DFT results

According to DFT (r2SCAN), Y6FeSb2 (space group #189) has a crystallographic density Dx of 5.58 g/cm³, an E_hull (compound itself excluded from the hull) of 20 meV per atom, a cohesive energy (E_coh) of 4.47 eV per atom and a N(EF) of 0.63 per eV per atom.
At the DFT (r2SCAN) level, EuMg2Al2N4 (space group #8) shows a mean Bader atomic volume of europium of 17.8 Å3, a mean Bader atomic volume of magnesium of 5.1 Å3, a mean Bader atomic volume of aluminum of 4.0 Å3 and a mean Bader atomic volume of nitrogen of 18.6 Å3.
At the DFT (r2SCAN) level, TiIrCuZn (space group #119) shows a total DOS at the Fermi energy calculated with SOC of 0.41 per eV per atom and an atomisation energy per atom including spin-orbit effects of 4.56 eV per atom.
At the DFT (r2SCAN) level, iron monoaluminide (space group #123) (remark: without LO-TO splitting) shows a top zone-centre optical mode of 342 cm^-1.
According to r²SCAN with HSE06 band edges, a Ga-site vacancy in Lu5GaS9 (space group #2) (remark: further charges may be stable) has a triple donor level (3+/2+) above Ev of 0.09 eV, a triple donor level (3+/2+) below Ec of 2.67 eV, a double donor level (2+/+) above Ev of 0.51 eV, a double donor level (2+/+) below Ec of 2.25 eV, a transition level (+/−) above Ev of 1.26 eV and a transition level (+/−) below Ec of 1.50 eV.
At the r²SCAN+rVV10 shifted to the HSE06 gap level, K2CdZnCl6 (space group R-3) shows a RI (long-wavelength limit) of 1.78, a high-frequency dielectric constant of 3.17, a n(589 nm) of 1.81, a long-wavelength Δn of 0.012, an optical birefringence at 589 nm of 0.012 and an Abbe number (νd) of 32.
At the r²SCAN+D3(BJ) level, W3TiSe8 (space group P-6m2) shows a near-Fermi-level density of states (DOS, window half-width ≈ 0.4 eV) of 0.154 states/eV per atom.
According to r²SCAN + spin-orbit coupling, electrons in the conduction band of tantalum(IV) chloride (space group #12) (remark: The undoped crystal's own electrons and holes change the coefficient by 10 μV/K or more up to 10¹⁸ per cm³ at 900 K, and the second set's often at heavier doping and lower temperature too. Those values hang on the gap, and on giving electrons and holes the same relaxation time. r2SCAN usually makes a gap too narrow. HSE06 gives these bands a gap of 2.09 eV) has a highest power factor normalised by the relaxation time at 300 K of 7.4 ×10¹⁰ W/(m K² s), a highest power factor normalised by the relaxation time at 600 K of 12 ×10¹⁰ W/(m K² s) and a highest power factor normalised by the relaxation time at 900 K of 13 ×10¹⁰ W/(m K² s).
At the DFT (r2SCAN) level, Sc4AsTe2S (space group #10) shows a number of electrons in occupied 3d states per Sc atom of 1.9, an EF-referenced center of mass of the occupied Sc 3d partial DOS of -2.92 eV, a number of electrons in occupied 4s states per As atom of 1.6, an EF-referenced center of mass of the occupied As 4s partial DOS of -11.70 eV, a number of electrons in occupied 4p states per As atom of 4.1 and an EF-referenced center of mass of the occupied As 4p partial DOS of -3.58 eV.
According to DFT (r2SCAN), the (100) surface of Ba4LaO5 (space group I4) (8.5 Å film) has an E_surf of 0.47 J/m^2.
At the HSE06+D3 level, rhombohedral indium(II) selenide (strained +3.38% in shear between [1-100] and [11-20]) shows a frequency of the lowest Γ-point optical mode (negative values denote imaginary frequencies) of 39.68 cm^-1.
According to perturbation theory (r²SCAN), Cd4ZnTe5 (space group #160) has a high-frequency dielectric constant ε∞ used in the AMSET calculation of 7.6.